Simulation summary

When Rb3SbSe4 (No. 217) is calculated with r²SCAN+rVV10, the cell volume is 555.5 Å³, the number of formula units Z is 2 and the volume per atom is 34.72 Å³.

We ran MS-B86bl on Cu2Ga2SeTe3 (C2) and found that its cell volume V is 417.8 Å³, its number of formula units Z is 2 and its volume per atom is 26.11 Å³.

When In2NAs (No. 156) is calculated with r2SCAN meta-GGA, the volume of the conventional unit cell (12 atoms) is 257.4 Å³.

We ran DFT (PBEsol) on Nb4MoC2N3 (No. 187) and found that its conventional cell volume is 106.6 Å³ and its number of formula units Z is 1.

When TaRuCu (No. 107) is calculated with r²SCAN+SOC, the cell volume (6 atoms) is 86.77 Å³ and the volume per atom is 14.46 Å³.

We ran GAM on tin monocarbide (No. 136) and found that its unit-cell volume (Z = 4) is 138.6 Å³.

We ran SevenNet-0 (machine-learned potential) on zinc-blende GaBi (F-43m) and found that its volume of the unit cell (Z = 4) is 265.2 Å³.

We ran MACE-MPA-0 (machine-learned potential) on Pb2CdS2Se (No. 44) and found that its conventional cell volume is 313.0 Å³ and its number of atoms in the cell is 12.

We ran SG4 on Hf2CrSi2 (P4/mbm) and found that its cell volume (Z = 2) is 156.8 Å³.

We ran r2SCAN meta-GGA on Ag3AuSiO4 (No. 2) and found that its volume of the conventional unit cell (Z = 2) is 264.2 Å³ and its volume per atom is 14.68 Å³.

When vacancy-ordered double perovskite rubidium chloroplatinate is calculated with DFT (PBE), the volume of the unit cell (Z = 4) is 1073 Å³.

We ran HSE06 hybrid DFT on FeCoGe4 (No. 65) (remark: doubtful) and found that its volume of the conventional unit cell (12 atoms) is 201.7 Å³ and its volume per atom is 16.81 Å³.

We ran DFT (PBEsol) on V3GaN (No. 63) and found that its conventional cell volume (Z = 4) is 231.5 Å³.

We ran r2SCAN meta-GGA on MgWRh2 (No. 123) and found that its unit cell volume (4 atoms) is 58.98 Å³.

When Li4In3RhO8 (No. 166) is calculated with r2SCAN meta-GGA, the volume of the unit cell (hexagonal axes, 48 atoms) is 503.5 Å³.

When Sr2Ca2MnFe3O12 (No. 6) is calculated with r²SCAN+U, the volume of the conventional unit cell (Z = 2) is 440.8 Å³ and the volume per atom is 11.02 Å³.

We ran r2SCAN meta-GGA on HfSnO3 (No. 160) and found that its unit cell volume (hexagonal axes, Z = 3) is 215.7 Å³.

We ran r²SCAN+D3(BJ) on CaMgSbI (R-3m) and found that its volume of the unit cell (hexagonal axes) is 791.0 Å³ and its number of formula units Z is 6.

We ran r²SCAN+D4 on BaSiP2O8 (C2/m) and found that its unit cell volume (24 atoms) is 296.5 Å³.

When HfRhAu (No. 129) is calculated with r2SCAN meta-GGA, the volume of the unit cell is 104.0 Å³ and the number of atoms in the cell is 6.

We ran r2SCAN meta-GGA on KNaO (No. 215) and found that its volume of the unit cell (Z = 4) is 211.0 Å³.

We ran MACE-MPA-0 (machine-learned potential) on V3Co2 (C2/c) and found that its volume of the unit cell (20 atoms) is 241.4 Å³.

We ran PET-MAD-S 1.6 (machine-learned potential) on InGa4P4As (No. 8) and found that its unit cell volume is 434.7 Å³ and its number of formula units Z is 2.

When Nb2GeSTe (No. 156) is calculated with r²SCAN+D3(BJ), the cell volume (Z = 1) is 106.9 Å³.